r²SCAN+U shifted to the HSE06 gap predicts that Co₃Cr₄P₆O₂₄ (space group P1̄) has an onset of direct absorption at 1 per μm of 4.24 eV, a theoretical onset above band gap of 0.26 eV, an onset of direct absorption at 10 per μm of 5.22 eV, a direct absorption at 589 nm of 0.00 per μm and an efficiency of an ideal solar cell 0.5 μm thick by direct absorption of 0.0 %.
r²SCAN gives IrSr₂O₅ (space group Pnma) (remark: has imaginary modes) a most imaginary phonon frequency of -102 cm-1 and a highest phonon frequency of 773 cm-1.
r²SCAN predicts that Pt₂FeCr (space group I4̄m2) has a states at Fermi level with spin-orbit coupling of 0.67 per eV per atom and a cohesive energy with spin-orbit coupling of 4.91 eV/atom.
r²SCAN+rVV10 gives C₁₂H₉ClMnN₈ (space group P1̄) an energy above hull of 337 meV/atom, a cohesive energy of 4.99 eV/atom and a density of 1.75 g/cm³.